| Crystal | Symmetry | Case | Theory | Computed E_g [eV] | measured |
|---|---|---|---|---|---|
| Au4Al3Sn | Pmm2 | - | r²SCAN | 0.00 | - |
| TlBa2F8 | Imm2 | - | HSE | 0.00 | - |
| hexagonal perovskite Ba5Nb4O15 | - | on the r2SCAN structure | G₀W₀@r2SCAN, plus r2SCAN's shift by spin-orbit coupling | 4.49 | band gap 3.85 eV (layered perovskite) |
| MgWN2 | R3m | - | HSE | 1.68 | - |
| OsO3F2 | P21/c | - | r2SCAN+rVV10 | 2.76 | - |
| TaV2Al | P4/mmm | - | r²SCAN | 0.00 | - |
| Hf4CS5 | C2/m | - | HSE | 0.00 | - |
| Ba2BiAlSe5 | Cmc21 | - | HSE | 2.35 | - |
| MnTi3Sn2(PO4)6 | R3 | - | HSE | 2.90 | - |
| CaYCu2Sn2 | P-3m1 | - | r²SCAN | 0.00 | - |
| CsNa2Cd2F7 | I4/mmm | - | HSE | 5.51 | - |
| C28H24N2O4S4 | P-1 | at 1.5 GPa | optB88-vdW | 0.93 | - |
| LaNpO4(OH)2 | P-1 | - | HSE | 3.25 | - |
| TlS3Br | P-1 | - | HSE | 2.39 | - |
| CuMgP4O12 | C2/c | - | r2SCAN+U | 2.45 | - |
| B2 MnNi | Pm-3m | - | LDA | 0.00 | MnNi (L1_0, P4/mmm): band gap 0 eV (a metal, no gap) |